Simulation summary

tetragonal InAsS4 (space group I-4, no. 82) / r2SCAN and r2SCAN+rVV10 (remark: signs depend on the cell's orientation) / electronic contribution to the Pockels coefficient r41 4.07 pm/V / electronic contribution to the Pockels coefficient r63 4.30 pm/V / electronic contribution to the Pockels coefficient r51 2.69 pm/V / electronic contribution to the Pockels coefficient r13 2.85 pm/V